chromite (FeCr2O4) by revPBE -> G (polycrystalline average) 67.8 GPa, polycrystalline elastic modulus E 179 GPa, ν (polycrystalline) 0.321, C11 234 GPa, C12 134 GPa, C13 134 GPa [measured: shear modulus = 104.9 GPa (chromite, spinel, single crystal, 298 K), C11 = 322.5 GPa (chromite, single crystal, 298 K), C12 = 143.7 GPa (chromite, single crystal, 298 K)]
Li6CrCl8 (I4/mmm, #139) by HSE -> theoretical band-gap energy 2.93 eV
Ca5Al2Sb (I4/mcm, #140) by r²SCAN -> total magnetic moment per atom 0.23 μB/atom
Ti5NbO12 (C2/m, #12) by r²SCAN+U -> V_zz at the Nb nucleus -4.60 ×10²¹ V/m², niobium electric field gradient (EFG) asymmetry parameter 0.72, modulus of the niobium nuclear quadrupole coupling e²Qq/h 35.6 MHz, highest NQR transition frequency for Nb 5.67 MHz
WNi2Si3 (R3m) by PET-OMat-S (machine-learned potential) (remark: without LO-TO splitting) -> ω_max(Γ) 377 cm^-1
TeSeO(10-1) surface (P21/m, #11), top layer Te, then O, from the bulk band edges by HSE -> conduction band minimum below the vacuum level 3.77 eV
MnIn2Se3S (P1, #1) by r²SCAN+rVV10 -> Bader partial charge averaged over Mn sites 1.14 e, Bader partial charge averaged over In sites 1.17 e, Bader partial charge averaged over Se sites -0.84 e, Bader partial charge averaged over S sites -0.98 e
BiMnIrO6 (P42nm, #102) by r²SCAN+U (remark: metallic, and in good metals electrons carry most of the heat) -> B/G 2.81, compressional wave velocity 5.16 km/s, shear sound velocity 2.54 km/s, average sound speed v_avg 2.85 km/s, Debye temperature 372 K, amorphous limit of the lattice thermal conductivity 1.1 W/(m·K)
aluminum selenide (Cc, #9), substitutional As impurity at the Se site (As_Se), 4a site at x = 0.16, y = 0.08, z = 0.38, growth conditions giving the lowest defect formation energy by r²SCAN+rVV10 with HSE06 band edges -> energy of formation for net charge +1 with the electron chemical potential at the VBM 0.58 eV, energy of formation for net charge 0 with the electron chemical potential at the VBM 1.17 eV, energy of formation for net charge -1 with the electron chemical potential at the VBM 2.14 eV
Ba2Ag(PO4)2 (C2/m), (100) surface, ending in half a plane of Ag over O by r²SCAN -> local moment on the silver atoms nearest the surface 0.33 μ_B
ScMg9N2 (R3m, #160) by r²SCAN -> r2SCAN resistivity of a square wire of width 8 nm at 300 K 15.9 μΩ·cm
RbCdRuBr6 (C2) by r²SCAN+rVV10 shifted to the HSE06 gap -> long-wavelength limit of the optical refractive index n_∞ 1.96, optical permittivity ε_opt 3.83, RI at 589 nm 2.23, Δn (long-wavelength limit) 0.087, birefringence Δn at 589 nm 0.515, optical absorption edge at 1 μm⁻¹ (direct transitions only) 2.00 eV
Sr2Ni(BO3)2 (C2/m, #12) by r²SCAN+U -> Sr a-axis RMS displacement at 298 K 0.070 Å, root mean square displacement (RMSD) of Sr along the crystallographic b axis at 298 K 0.079 Å, rms thermal displacement of Sr atoms parallel to c at 298 K 0.089 Å, Ni a-axis RMS displacement at 298 K 0.076 Å, root mean square displacement (RMSD) of Ni along the crystallographic b axis at 298 K 0.065 Å, rms thermal displacement of Ni atoms parallel to c at 298 K 0.075 Å
K2TlCl3 (Immm, #71), (100) in-plane biaxial strain of +1.5%, no out-of-plane cell relaxation by HSE06+BSE -> binding energy E_bind of the lowest momentum-direct exciton 1.189 eV, spectral position of the lowest-energy bright exciton 3.771 eV, real part of the complex refractive index at 589 nm with excitonic effects 1.966
Fe2Zn5 (R-3m, #166) by r²SCAN -> E_f 0.06 eV atom⁻¹
lead hydroxychloride (C2/m, #12) by rev-vdW-DF2 -> theoretical band-gap energy 2.85 eV
Ba2SrPd9 (R-3m) by r²SCAN -> Bader partial charge averaged over Ba sites 1.17 e, Bader partial charge averaged over Sr sites 1.44 e, Bader partial charge averaged over Pd sites -0.42 e
C8H8Cl2N4Zn (Ccce, #68) by r²SCAN+rVV10 -> stiffness coefficient c44 8.5 GPa, stiffness coefficient c55 21.2 GPa, stiffness coefficient c66 8.5 GPa
MoSiC2 (P63mc, #186) by SevenNet-l3i5 (machine-learned potential) -> minimum optical phonon frequency ω_min at the Γ point (imaginary modes negative) 52.87 cm^-1
Sc5Ir4Si10 (P4/mbm, #127) by r²SCAN -> E_f -0.90 eV atom⁻¹
Li2Ba2AsBi (P-6m2, #187) by PET-OMat-S (machine-learned potential) -> volume 30.8 Å^3/atom
NbCoZn (P-62m, #189) by r²SCAN -> unscreened Drude plasma energy 2.02 eV, lowest of the three principal unscreened plasma energies 1.94 eV, lowest volume plasmon energy E_p 15.92 eV, solar-weighted absorptance of an optically thick sample 41 %, fraction of daylight transmitted by a 10-nm-thick film 14 %, width of the energy range where the principal components of Re ε differ in sign 0.00 eV
Y3CrO6 (R-3), at 300 K by r²SCAN+U -> κ_L along a in a single 100 nm grain 7.1 W/(m·K), intragrain lattice thermal conductivity along b for a grain size of 100 nm 7.1 W/(m·K), phonon thermal conductivity in the c direction inside one 100 nm grain 5.6 W/(m·K)
Ni2IrSn (P4/mmm, #123) by r²SCAN -> stiffness coefficient c11 320 GPa, stiffness coefficient c12 188 GPa, stiffness coefficient c13 147 GPa, stiffness coefficient c33 293 GPa, stiffness coefficient c44 117 GPa, stiffness coefficient c66 117 GPa